Calculated properties

With hybrid DFT (HSE06), we obtain for MgCd2Se3 in Cmc21 (+2% biaxial strain in the (001) plane, other dimensions held) a lowest optical phonon frequency at Γ (imaginary shown as negative) of 43.41 cm⁻¹.
Calculations on SO3 in P21/c with r2SCAN+rVV10 yield a pressure derivative of the highest mode frequency of 4.4 cm-1/GPa, a mode Grüneisen parameter γ of the highest optical phonon of 0.04, a lowest mode Grüneisen parameter γ_i, excluding modes below 50 cm-1 of 0.0 and an elastic bulk modulus of 16 GPa.
Calculations on C8H4Cl2S8 in C2/m, No. 12 with hybrid DFT (HSE06) yield a computed electronic band gap of 0.10 eV.
Calculations on IrCa2Si in Amm2, No. 38 with DFT (r2SCAN) yield an E_f of -0.64 eV/atom.
Calculations on Co2Sb3 in R-3c with DFT (r2SCAN) yield a J_s of 0.088 T and a spin polarization of the density of states at the Fermi level of 4 %.
Calculations on Au3MgGe in P-1, No. 2 with DFT (r2SCAN) yield a first-neighbor distance r(Au–Ge) of 2.65 Å, a minimum Au–Au interatomic distance of 2.80 Å and a first-neighbor distance r(Mg–Au) of 2.83 Å.
With HSE06 + spin-orbit coupling, we obtain for conduction electrons in tin disulfide (SnS2) in R-3m, No. 166 a thermoelectric power (TEP) at 600 K with doping of 1e+18 per cubic centimetre of -644 μV K⁻¹, a thermoelectric power (TEP) at 600 K with doping of 1e+19 per cubic centimetre of -446 μV K⁻¹, a thermoelectric power (TEP) at 600 K with doping of 1e+20 per cubic centimetre of -252 μV K⁻¹ and a thermoelectric power (TEP) at 600 K with doping of 1e+21 per cubic centimetre of -86 μV K⁻¹.
Calculations on Re incorporated on the Si sublattice (ReSi) in zinc blende SiGe (1 in every 27 substituted) with CAM-B3LYP (remark: doubtful) yield a computed maximum gap around the Fermi energy of 3.524 eV and a computed energy of the lowest unoccupied state relative to the highest occupied state of 3.524 eV. As measured, Si0.5Ge0.5 (alloy, amorphous) has an optical gap of 1.45 eV (film, hydrogenated a-Si,Ge:H, about 50 at.% Ge, glow discharge, Tauc plot).
Calculations on Zn4B6O12S in I-43m, No. 217 with DFT (r2SCAN) yield a Fröhlich polaron constant α of conduction electrons of 1.67, a binding energy of the electron polaron of 142 meV, an electron-polaron mass m_pol of 0.70 m₀ and an averaged LO-phonon energy E_LO of 83 meV.
With r2SCAN+rVV10, we obtain for RbTlGa2Br8 in R-3 an energy above the hull (EAH) of 13 meV per atom, a cohesive energy E_c of 2.93 eV/atom, a crystal density of 4.34 g/cm3 and a ΔH_f (incl. SOC) of -1.153 eV/atom.
With r2SCAN+rVV10 shifted to the HSE06 gap, we obtain for C5H4O3 in P2_1/c, No. 14 a static refractive index n(0) of 1.71, a clamped-ion dielectric permittivity ε(∞) of 2.94, a refractive index at 589 nm of 1.75, a birefringence Δn at long wavelengths of 0.368, an optical birefringence at 589 nm of 0.405 and a reciprocal dispersive power of 27.
Calculations on Cs2MgSnTe4 in I-42m with r2SCAN+rVV10 yield an a-axis lattice thermal conductivity at 300 K (r2SCAN, phonon BTE) of 0.77 W/m-K, a lattice thermal conductivity along the b axis at 300 K (BTE, r2SCAN) of 0.77 W/m-K, a c-axis lattice thermal conductivity at 300 K from the Boltzmann transport equation with r2SCAN of 1.52 W/m-K, a phonon mean free path at 50% cumulative lattice thermal conductivity at 300 K (BTE, r2SCAN) of 13.4 nm, a directionally averaged lattice thermal conductivity κ_l at 300 K for a monoisotopic composition (Peierls–Boltzmann equation, r2SCAN) of 1.04 W/m-K and a r2SCAN BTE 4ph share of heat-carrying phonon scattering at T = 300 K of 9.9 %.
Calculations on ScGa2N3 in Amm2 with MACE-MPA-0 (machine-learned potential) yield a V/N of 12.0 Å³/atom.
With DFT (r2SCAN), we obtain for Pt2Th in I4/mmm, No. 139 a plasma frequency of 5.13 eV, an rms band velocity at the Fermi level of 8.44 ×10⁵ m/s, a product of electrical resistivity ρ and carrier mean free path λ of 16.0 ×10⁻¹⁶ Ω m², a smallest principal plasma frequency of 4.14 eV, a Drude plasma energy (maximum over directions) of 5.56 eV and a ρ × λ (best axis) of 13.8 ×10⁻¹⁶ Ω m².
With DFT (r2SCAN), we obtain for InMg2BiO6 in R3, No. 146 a u_rms of Bi along c at 298 K of 0.058 Å, an rms vibrational amplitude of bismuth in a direction perpendicular to c at 298 K of 0.055 Å, a u_rms of Mg along c at 298 K of 0.077 Å, an rms vibrational amplitude of magnesium in a direction perpendicular to c at 298 K of 0.071 Å, a u_rms of In along c at 298 K of 0.067 Å and an rms vibrational amplitude of indium in a direction perpendicular to c at 298 K of 0.062 Å.
With r2SCAN+U, we obtain for Li12Fe3SnH4P8O32 in P-1, No. 2 a crystal density of 3.18 g/cm3 and an energy above the convex hull of competing phases of 52 meV per atom.